First-principles data

FrEuO2 (P63/mmc)
functional: r²SCAN
magnetisation: 0.87 T